ordered Nb₀.₅Ta₁.₅Ru (#38)
functional: SevenNet-l3i5 (machine-learned potential)
remark: doubtful: the cell and its end members may not have kept one structure
energy relative to the composition-weighted average of NbTa₅ and NbRu₅ in their Cmmm forms: -247.1 meV/atom